Calculated properties

formula, space group, system, theory, remark, result
tetragonal ErOs2Si2, "I4/mmm, tetragonal", -, DFT-r2SCAN, "metallic, and in good metals electrons carry most of the heat", electronic part of the thermal conductivity at 300 K derived from the electrical resistivity via the W–F law 40 W/m-K; B/G ratio 2.05; longitudinal wave velocity 5.00 km/s; shear wave velocity 2.72 km/s; average elastic wave velocity v_m 3.03 km/s; Debye temperature T_D 355 K; minimum lattice thermal conductivity κ_min 0.90 W/m-K
orthorhombic Nb2N, "Pnnm, orthorhombic", -, DFT-r2SCAN, "metallic, and in good metals electrons carry most of the heat", electronic part of the thermal conductivity at 300 K derived from the electrical resistivity via the W–F law 34 W/m-K; B/G ratio 2.01; longitudinal wave velocity 7.31 km/s; shear wave velocity 4.00 km/s; average elastic wave velocity v_m 4.46 km/s; Debye temperature T_D 558 K; minimum lattice thermal conductivity κ_min 1.5 W/m-K
cubic ScNi2In, "Fm-3m, cubic", -, DFT-r2SCAN, "metallic, and in good metals electrons carry most of the heat", electronic part of the thermal conductivity at 300 K derived from the electrical resistivity via the W–F law 51 W/m-K; B/G ratio 2.24; longitudinal wave velocity 5.27 km/s; shear wave velocity 2.79 km/s; average elastic wave velocity v_m 3.12 km/s; Debye temperature T_D 376 K; minimum lattice thermal conductivity κ_min 0.99 W/m-K
tetragonal ZrTiGe, "I4/mmm, tetragonal", -, DFT-r2SCAN, "metallic, and in good metals electrons carry most of the heat", electronic part of the thermal conductivity at 300 K derived from the electrical resistivity via the W–F law 17 W/m-K; B/G ratio 1.70; longitudinal wave velocity 6.07 km/s; shear wave velocity 3.49 km/s; average elastic wave velocity v_m 3.87 km/s; Debye temperature T_D 438 K; minimum lattice thermal conductivity κ_min 1.0 W/m-K
NbRhPtZn, I-4m2, -, DFT-r2SCAN, "metallic, and in good metals electrons carry most of the heat", electronic part of the thermal conductivity at 300 K derived from the electrical resistivity via the W–F law 26 W/m-K; B/G ratio 2.93; longitudinal wave velocity 5.12 km/s; shear wave velocity 2.48 km/s; average elastic wave velocity v_m 2.79 km/s; Debye temperature T_D 337 K; minimum lattice thermal conductivity κ_min 0.93 W/m-K
A15 Mo3Pt, "Pm-3n, cubic", -, DFT-r2SCAN, "metallic, and in good metals electrons carry most of the heat", Wiedemann-Franz electronic thermal conductivity κ_el at 300 K in PBEsol with spin-orbit coupling 11 W/m-K; B/G ratio 3.29; longitudinal wave velocity 5.54 km/s; shear wave velocity 2.58 km/s; average elastic wave velocity v_m 2.90 km/s; Debye temperature T_D 347 K; minimum lattice thermal conductivity κ_min 0.96 W/m-K
rhombohedral Ni3Si4, "R-3m, rhombohedral", -, DFT-r2SCAN, "metallic, and in good metals electrons carry most of the heat", electronic part of the thermal conductivity at 300 K derived from the electrical resistivity via the W–F law 66 W/m-K; B/G ratio 2.54; longitudinal wave velocity 7.05 km/s; shear wave velocity 3.58 km/s; average elastic wave velocity v_m 4.02 km/s; Debye temperature T_D 512 K; minimum lattice thermal conductivity κ_min 1.4 W/m-K
hP12-WB2, P63/mmc, at 300 K, DFT-r2SCAN, "metallic, and in good metals electrons carry most of the heat; the lattice part leaves out scattering by electrons, so may be too high", "electronic part of the thermal conductivity at 300 K derived from the electrical resistivity via the W–F law 64 W/m-K; a-axis lattice thermal conductivity 82 W/m-K; lattice thermal conductivity along [010] 82 W/m-K; κ_L,c 49 W/m-K"
alpha-TiAu, -, -, DFT-r2SCAN, "metallic, and in good metals electrons carry most of the heat", electronic part of the thermal conductivity at 300 K derived from the electrical resistivity via the W–F law 46 W/m-K; B/G ratio 2.28; longitudinal wave velocity 4.53 km/s; shear wave velocity 2.38 km/s; average elastic wave velocity v_m 2.66 km/s; Debye temperature T_D 309 K; minimum lattice thermal conductivity κ_min 0.79 W/m-K
orthorhombic CaPtIn2, "Cmcm, orthorhombic", -, DFT-r2SCAN, "metallic, and in good metals electrons carry most of the heat", electronic part of the thermal conductivity at 300 K derived from the electrical resistivity via the W–F law 50 W/m-K; B/G ratio 2.26; longitudinal wave velocity 3.75 km/s; shear wave velocity 1.98 km/s; average elastic wave velocity v_m 2.21 km/s; Debye temperature T_D 232 K; minimum lattice thermal conductivity κ_min 0.53 W/m-K
tetragonal CaZrIr2, "P4/mmm, tetragonal", -, DFT-r2SCAN, "metallic, and in good metals electrons carry most of the heat", electronic part of the thermal conductivity at 300 K derived from the electrical resistivity via the W–F law 170 W/m-K; B/G ratio 2.20; longitudinal wave velocity 4.27 km/s; shear wave velocity 2.27 km/s; average elastic wave velocity v_m 2.53 km/s; Debye temperature T_D 284 K; minimum lattice thermal conductivity κ_min 0.69 W/m-K
orthorhombic TmNiGe2, "Cmcm, orthorhombic", -, DFT-r2SCAN, "metallic, and in good metals electrons carry most of the heat", electronic part of the thermal conductivity at 300 K derived from the electrical resistivity via the W–F law 27 W/m-K; B/G ratio 2.91; longitudinal wave velocity 4.27 km/s; shear wave velocity 2.08 km/s; average elastic wave velocity v_m 2.33 km/s; Debye temperature T_D 270 K; minimum lattice thermal conductivity κ_min 0.71 W/m-K